- tetragonal CsAuCl3(001) deposited on tetragonal Cu2WS4(001): r2SCAN+rVV10 with HSE06 band edges VBO (film − the substrate) 0.913 eV, CBO (film − the substrate) -0.549 eV
- cubic Mg2Ge(110) deposited on cubic RuSi(110), lattice match 4: r2SCAN+rVV10 with HSE06 band edges VBO (film − the substrate) -0.246 eV, CBO (film − the substrate) -0.521 eV
- P4/nmm PbClF(001) on P4/nmm LaSF(001), fit 2: r2SCAN+rVV10 with HSE06 band edges VBO (film − the substrate) -1.40 eV, CBO (film − the substrate) 0.529 eV
- tetragonal CuGaTe2(110) deposited on chalcopyrite CuAlTe2(110): r2SCAN+rVV10 with HSE06 band edges VBO (film − the substrate) 0.30 eV
- I4/mmm Rb2CaH4(001) on P42/mnm TiO2(100): r2SCAN+rVV10 with HSE06 band edges VBO (film − the substrate) 2.41 eV, CBO (film − the substrate) 3.46 eV
- rhombohedral BaTiO3(11-20) deposited on orthorhombic KAuO2(010): r2SCAN+rVV10 with HSE06 band edges VBO (film − the substrate) -0.933 eV, CBO (film − the substrate) -0.166 eV
- P31c Ge3N4(10-10) on Fm-3m GeTe(110): r2SCAN+rVV10 with HSE06 band edges VBO (film − the substrate) -1.81 eV, CBO (film − the substrate) 1.73 eV
- tetragonal BaTiO3(100) deposited on cubic YNiBi(100): r2SCAN+rVV10 with HSE06 band edges VBO (film − the substrate) -3.64 eV, CBO (film − the substrate) -0.58 eV
- stannite Cu2CdSnTe4(101) deposited on rhombohedral RbErO2(0001): r2SCAN+rVV10 with HSE06 band edges (remark: 4f levels left out) VBO (film − the substrate) 0.51 eV, CBO (film − the substrate) -4.07 eV
- P-4m2 Ga2AsP(100) [zincblende (110)] on F-43m GaP(110): r2SCAN+rVV10 (remark: not checked against measurements) VBO (film − the substrate) 0.33 eV, CBO (film − the substrate) -0.06 eV
- double perovskite Ca3WO6(010) deposited on cubic ZnSe(110): r2SCAN+rVV10 with HSE06 band edges VBO (film − the substrate) -2.35 eV, CBO (film − the substrate) -0.07 eV
- tetragonal InGaP2(100) [zincblende (110)] deposited on monoclinic BiScO3(010): r2SCAN+rVV10 with HSE06 band edges VBO (film − the substrate) 1.67 eV, CBO (film − the substrate) -0.14 eV
- cubic CsPbCl3(100) deposited on orthorhombic SrBi2Ta2O9(100): r2SCAN+rVV10 with HSE06 band edges VBO (film − the substrate) 2.41 eV
- cubic K2SnCl6(100) deposited on tetragonal CaO2(001), lattice match 2: r2SCAN+rVV10 with HSE06 band edges VBO (film − the substrate) -0.793 eV, CBO (film − the substrate) -2.21 eV
- cubic ZrO2(110) deposited on orthorhombic OsP2(010): r2SCAN+rVV10 with HSE06 band edges VBO (film − the substrate) -2.57 eV, CBO (film − the substrate) 1.04 eV
- β-Zr2N2S(0001) deposited on orthorhombic Zn2SnO4(101) [spinel (111)]: r2SCAN+rVV10 with HSE06 band edges VBO (film − the substrate) 1.97 eV, CBO (film − the substrate) 0.590 eV